Calculated properties

Formula & Symmetry & Functional & Unit cell volume [Å³] & Number of formula units Z \\
\hline
RuNiGaSi & Pmmm & DFT-r2SCAN & 49.14 & 1 \\